Crystal & Space group & Case & Theory & Result \\
\hline
wurtzite MnO & - & start: HSE06 & spin-polarised G0W0@HSE06 (with PBE+U's spin-orbit coupling added) & E$_g$ (HSE06+G0W0+SOC) 2.62 eV; conduction-band-edge exchange splitting ΔE$_{ex}$ (G₀W₀/HSE06 + SOC) 0.00 eV; HSE06+G0W0+SOC energy of the lowest empty d level relative to the conduction band minimum 3.48 eV \\
ordered HgSe$_{0.5}$S$_{0.5}$ & #115 & - & r2SCAN+rVV10 & cell volume per atom 27.3 A^3/atom \\